Simulation summary

| crystal | symmetry | theory | result | experiment |
|---|---|---|---|---|
| PdVGe | Pnma, no. 62 | PBEsol | shear modulus 68 GPa; Young's modulus E 178 GPa | - |
| IrMn2Te6 | P-31m, no. 162 | r2SCAN+rVV10 | shear modulus 18.1 GPa; Young's modulus E 47.3 GPa; Poisson's ratio σ 0.31; ρ 7.64 g/cc; bulk modulus of elasticity 38.6 GPa; universal anisotropy index (5G_V/G_R + K_V/K_R − 6) 1.4 | - |
| La11LuY12O48 | Cm, no. 8 | r2SCAN | shear modulus 57 GPa; Young's modulus E 151 GPa | - |
| ZnFe2TiC2 | P63/mmc, no. 194 | r2SCAN | shear modulus 100 GPa; Young's modulus E 255 GPa | - |
| NiCo3La2As4 | P-4m2, no. 115 | r2SCAN | shear modulus 70.6 GPa; Young's modulus E 179 GPa; Poisson's ratio σ 0.26; ρ 8.03 g/cc; bulk modulus of elasticity 126 GPa; universal anisotropy index (5G_V/G_R + K_V/K_R − 6) 0.17 | - |
| ScY3Te4 | Cmmm, no. 65 | r2SCAN+rVV10 | shear modulus 28.2 GPa; Young's modulus E 74.4 GPa; Poisson's ratio σ 0.32; ρ 6.09 g/cc; bulk modulus of elasticity 68.5 GPa; universal anisotropy index (5G_V/G_R + K_V/K_R − 6) 5.6 | - |
| Ti2VB6 | P6/mmm | r2SCAN | shear modulus 261 GPa; Young's modulus E 592 GPa; Poisson's ratio σ 0.14; ρ 4.73 g/cc; bulk modulus of elasticity 268 GPa; universal anisotropy index (5G_V/G_R + K_V/K_R − 6) 0.14 | - |
| L12 Rh3Zr | - | r2SCAN | shear modulus 121 GPa; Young's modulus E 308 GPa | - |
| Zr4AlSi | P4/mcc | r2SCAN | shear modulus 72.9 GPa; Young's modulus E 181 GPa; Poisson's ratio σ 0.24; ρ 5.76 g/cc; bulk modulus of elasticity 116 GPa; universal anisotropy index (5G_V/G_R + K_V/K_R − 6) 0.35 | - |
| BiK3P2S8 | P212121, no. 19 | r2SCAN+rVV10 | shear modulus 9.6 GPa; Young's modulus E 24.7 GPa; Poisson's ratio σ 0.29; ρ 2.97 g/cc; bulk modulus of elasticity 19.5 GPa; universal anisotropy index (5G_V/G_R + K_V/K_R − 6) 0.68 | - |
| Au8Sc6LaBaGe8 | P3, no. 143 | r2SCAN | shear modulus 41 GPa; Young's modulus E 107 GPa | - |
| Al4Ga2Sr | Cmmm, no. 65 | r2SCAN | shear modulus 25.0 GPa; Young's modulus E 65.9 GPa; Poisson's ratio σ 0.32; ρ 4.02 g/cc; bulk modulus of elasticity 59.0 GPa; universal anisotropy index (5G_V/G_R + K_V/K_R − 6) 0.74 | - |
| H3OAsF6 | P-1, no. 2 | r2SCAN+rVV10 | shear modulus 14.3 GPa; Young's modulus E 34.6 GPa; Poisson's ratio σ 0.21; ρ 3.25 g/cc; bulk modulus of elasticity 18.4 GPa; universal anisotropy index (5G_V/G_R + K_V/K_R − 6) 1.4 | - |
| NiCrSm2Si4 | Pmmn, no. 59 | r2SCAN | shear modulus 74 GPa; Young's modulus E 181 GPa | - |
| Cu2LiS2 | I-42d, no. 122 | r2SCAN | shear modulus 39 GPa; Young's modulus E 100 GPa | - |
| Co2RuAl3 | P4/mmm | r2SCAN | shear modulus 128 GPa; Young's modulus E 312 GPa; Poisson's ratio σ 0.22; ρ 6.87 g/cc; bulk modulus of elasticity 184 GPa; universal anisotropy index (5G_V/G_R + K_V/K_R − 6) 0.13 | - |
| WCrF6 | R-3, no. 148 | r2SCAN+U | shear modulus 25.4 GPa; Young's modulus E 60.5 GPa; Poisson's ratio σ 0.19; ρ 5.62 g/cc; bulk modulus of elasticity 29.4 GPa; universal anisotropy index (5G_V/G_R + K_V/K_R − 6) 7.6 | - |
| Cs2PdCl4 | P4/mmm | r2SCAN+rVV10 | shear modulus 7.4 GPa; Young's modulus E 18.7 GPa; Poisson's ratio σ 0.26; ρ 3.39 g/cc; bulk modulus of elasticity 12.6 GPa; universal anisotropy index (5G_V/G_R + K_V/K_R − 6) 0.78 | density 3.39 g/cm³ (tetragonal) |
| AlScY2C | P4/mmm, no. 123 | r2SCAN | shear modulus 74.1 GPa; Young's modulus E 174 GPa; Poisson's ratio σ 0.18; ρ 4.02 g/cc; bulk modulus of elasticity 89.8 GPa; universal anisotropy index (5G_V/G_R + K_V/K_R − 6) 0.06 | - |
| magnesium sulphide | R3m, no. 160 | r2SCAN | shear modulus 21 GPa; Young's modulus E 57 GPa | - |
| YLaTe3 | Cmcm, no. 63 | r2SCAN+rVV10 | shear modulus 22.0 GPa; Young's modulus E 58.0 GPa; Poisson's ratio σ 0.32; ρ 6.03 g/cc; bulk modulus of elasticity 52.6 GPa; universal anisotropy index (5G_V/G_R + K_V/K_R − 6) 0.96 | - |
| Al6CoFe5 | P2/m, no. 10 | r2SCAN | shear modulus 75.8 GPa; Young's modulus E 188 GPa; Poisson's ratio σ 0.24; ρ 5.61 g/cc; bulk modulus of elasticity 116 GPa; universal anisotropy index (5G_V/G_R + K_V/K_R − 6) 2.8 | - |
| Rh3Pd2 | R-3m | r2SCAN | shear modulus 98.9 GPa; Young's modulus E 261 GPa; Poisson's ratio σ 0.32; ρ 12.2 g/cc; bulk modulus of elasticity 237 GPa; universal anisotropy index (5G_V/G_R + K_V/K_R − 6) 0.65 | - |
| AlGa2Cu8 | C2/m, no. 12 | r2SCAN | shear modulus 47.1 GPa; Young's modulus E 127 GPa; Poisson's ratio σ 0.35; ρ 8.33 g/cc; bulk modulus of elasticity 146 GPa; universal anisotropy index (5G_V/G_R + K_V/K_R − 6) 3.5 | - |